Computed values

Sc2Rh4Cu2B [I4/mmm] was studied in HSE, where its unit-cell volume equals 244.9 Å³ and its number of atoms in the cell equals 18.